First-principles data

formula & space group & functional & average atomic basin volume of magnesium from Bader analysis [Å³] & average atomic basin volume of palladium from Bader analysis [Å³] & average atomic basin volume of aluminum from Bader analysis [Å³] \\
\hline
Al1 Mg1 Pd6 & P4/mmm, tetragonal & r²SCAN & 5.3 & 17.7 & 7.2 \\